Simulation summary

* WHf₄Se₈Te₂ (space group P3m1): r²SCAN+rVV10 density of states within about 0.4 eV of the Fermi level 0.265 states/eV per atom
* amorphous Ge44As20Te36: r²SCAN (remark: a learned potential made the glass) static dielectric constant 24.190